{"formula": "amorphous Zr12.6Hf12.3La10.2O65", "xc": "r²SCAN+rVV10", "remark": "a learned potential made the glass", "mass density [g/cm³]": 6.91}
{"formula": "Ta2Nb5W5", "sg": "C2/m", "xc": "DFT-r2SCAN", "cell volume per atom [Å³ per atom]": 17.0}